Computed values

Task: estimate the r²SCAN result for Ni2Cu3Ru (P3m1) (remark: another spin order may be lower).
Answer: magnetic moment 2.03 μB per formula unit

Task: estimate the r2SCAN+rVV10 result for Sc3BO6 (Cmc21).
Answer: net moment m per formula unit 0.00 Bohr magnetons